Calculations on Ta3Nb5 (P4/mmm, tetragonal) with r2SCAN (remark: metallic, and in good metals electrons carry most of the heat) yield an electronic part of the thermal conductivity at room temperature derived from the electrical resistivity via the W–F law of 35 W/m-K, a ratio of bulk to shear moduli (K/G) of 4.47, a vl of 4.54 km s⁻¹, a transverse elastic wave velocity vt of 1.88 km s⁻¹, a mean sound speed of 2.13 km s⁻¹, a Debye temperature of 242 K and a glass limit of κ_lat of 0.67 W/m-K.
Calculations on Ca3Pd4Sn7 (C2/m, monoclinic) with r2SCAN yield a ΔHf of -0.62 eV atom⁻¹.
With r2SCAN, we obtain for Y2Ir5P2 (P4/mmm, tetragonal) a reflectance at a wavelength of 450 nm of 55 %, a reflectance at a wavelength of 550 nm of 56 %, a reflectance at a wavelength of 633 nm of 57 % and a reflectance at a wavelength of 650 nm of 57 %.
With r2SCAN, we obtain for PrCuCd (P-62m, hexagonal) a density of 7.77 g/cm³, an energy above the convex hull of competing phases of 17 meV atom⁻¹ and a DOS at the Fermi level of 0.87 per eV per atom.
With r2SCAN, quasi-harmonic to first order, we obtain for Y11Mg9Ni4 (Cmmm, orthorhombic) a r2SCAN-calculated average linear thermal expansivity at room temperature of 13.49 ppm/K, a linear thermal expansivity α averaged from 300 K to 1000 K using the r2SCAN meta-GGA of 14.2 ppm/K, a thermodynamic Gruneisen parameter γth at room temperature from the r2SCAN meta-GGA of 1.23 and a thermal pressure coefficient αK_T at room temperature calculated with r²SCAN of 2.02 MPa/K.
Calculations on NbInSn (Cmcm, orthorhombic) with r2SCAN (remark: without LO-TO splitting) yield a maximum zone-center phonon frequency (no LO-TO splitting) of 217 1/cm.
Calculations on SmNiB4 (I4/mmm, tetragonal) with r2SCAN yield a Fermi-level density of states of 0.29 per eV per atom.
Calculations on IrGaSn3 (C2/m, monoclinic) with r2SCAN yield a stiffness coefficient c11 of 146 GPa, a stiffness coefficient c12 of 50.8 GPa, a stiffness coefficient c13 of 80.4 GPa, a stiffness coefficient c22 of 161 GPa, a stiffness coefficient c23 of 35.3 GPa and a stiffness coefficient c33 of 147 GPa.